Computed values

| compound | symmetry | functional | result |
|---|---|---|---|
| Bi$_2$Se$_2$Te | I$\bar{4}$m2, No. 119 | DFT (LDA) | unit cell volume 349.6 Å³; number of formula units Z 2 |
| Li2LaRhO4 | P2/m | DFT-PBEsol | conventional cell volume 91.23 Å³; number of formula units Z 1 |
| MgAs$_2$O$_6$ | C2/m, No. 12 | rMS-RPBEl | conventional cell volume 240.6 Å³; number of formula units Z 2 |
| WZnAl$_2$ | Pmm2, No. 25 | DFT (r2SCAN) | volume of the conventional unit cell 60.13 Å³; number of formula units Z 1; volume per atom 15.03 Å³ |
| MnV$_3$(OH)$_{12}$ | P1, No. 1 | r²SCAN+U+rVV10 | volume of the conventional unit cell 212.0 Å³; number of atoms in the cell 28 |
| CuHgSBr | Pmma, No. 51 | PET-MAD-S 1.6 (machine-learned potential) | volume of the unit cell (Z = 4) 387.2 Å³ |
| simple cubic Bi | Pm-3m | DFT (LDA) | conventional cell volume (1 atom) 32.61 Å³ |
| C11H19Cl2NO3RuS2 | P-1 | r²SCAN+rVV10 | volume of the unit cell 819.8 Å³; number of formula units Z 2 |
| Zr3NiSi4 | Pm | DFT-PBEsol | conventional cell volume 130.0 Å³; number of formula units Z 1 |
| MnGaP$_2$ | I$\bar{4}$2d, No. 122 | DFT (r2SCAN) | volume of the unit cell 328.0 Å³; number of formula units Z 4 |
| Ta4Co | Ibam | DFT-PBEsol | conventional cell volume (20 atoms) 329.9 Å³ |
| Tl2PdI2Br2 | Pmm2 | r²SCAN+rVV10 | unit cell volume 254.4 Å³; number of formula units Z 1; volume per atom 36.34 Å³ |